Calculated properties

We ran r2SCAN+rVV10 on HgAsS2 (C2) and found that its theoretical least direct gap is 1.81 eV and its theoretical band gap with spin-orbit coupling is 1.27 eV. When PdN2F2 (C2/m) is calculated with hybrid DFT (HSE06), the theoretical least direct gap is 3.29 eV and the theoretical band gap with spin-orbit coupling is 3.03 eV. When strontium diselenite (SrSe$_2$O$_5$) (P$\bar{1}$, #2) is calculated with hybrid DFT (HSE06), the theoretical least direct gap is 4.78 eV and the theoretical band gap with spin-orbit coupling is 4.73 eV. When LiIO3 (P63) is measured, the band gap is 4.37 eV (298 K). When tetragonal lithium iodate is calculated with hybrid DFT (HSE06), the theoretical least direct gap is 5.26 eV, the theoretical band gap with spin-orbit coupling is 5.17 eV and the theoretical least direct gap with spin-orbit coupling is 5.22 eV. We ran hybrid DFT (HSE06) on Ba$_2$CaNi$_3$F$_{12}$ (R$\bar{3}$m, #166) and found that its theoretical least direct gap is 6.23 eV. We ran hybrid DFT (HSE06) on Ac$_5$Pd$_2$O$_{12}$ (C2/m, #12) and found that its theoretical least direct gap is 0.25 eV. Measurements on Li4GeS4 (Pnma) find a band gap of 4.13 eV (orthorhombic). We ran hybrid DFT (HSE06) on thio-LISICON Li$_4$GeS$_4$ and found that its theoretical least direct gap is 3.72 eV. When ZnInGaTeSe$_3$ (P1, #1) is calculated with hybrid DFT (HSE06), the theoretical least direct gap is 1.99 eV, the theoretical band gap with spin-orbit coupling is 1.85 eV and the theoretical least direct gap with spin-orbit coupling is 1.85 eV. We ran hybrid DFT (HSE06) on wolframite-type scandium orthotantalate (P2/c, #13) and found that its theoretical least direct gap is 5.83 eV. When SnP2S6 (R3) (on the r2SCAN+rVV10 structure) is calculated with evGW0, the theoretical least direct gap is 2.83 eV. When CsMgI3 (P63/mmc) is measured, the band gap is 4.8 eV (CsNiCl3 type, approximate value). We ran r2SCAN+rVV10 on cesium magnesium triiodide (CsMgI$_3$) (P6$_3$/mmc, #194) and found that its theoretical least direct gap is 3.75 eV. In the lab, Fe4CeP12 (Im-3) shows a band gap of 0.1 eV (filled skutterudite, NMR). We ran DD-r2SCANH with spin-orbit coupling on filled skutterudite Fe$_{4}$CeP$_{12}$ (Im$\bar{3}$) (at the r2SCAN geometry) and found that its theoretical least direct gap is 0.75 eV. We ran hybrid DFT (HSE06) on rock salt calcium monotelluride and found that its theoretical least direct gap is 3.54 eV. When Cs3WCl8 (Cmc21) is calculated with r2SCAN+U+rVV10, the theoretical least direct gap is 0.81 eV and the theoretical band gap with spin-orbit coupling is 0.79 eV. When C10H13O11Pr (P-1) is calculated with hybrid DFT (HSE06) (remark: 4f levels left out), the theoretical least direct gap is 4.32 eV. When Ca$_2$SnSe$_3$ (Immm, #71) is calculated with hybrid DFT (HSE06), the theoretical least direct gap is 1.75 eV, the theoretical band gap with spin-orbit coupling is 1.64 eV and the theoretical least direct gap with spin-orbit coupling is 1.69 eV.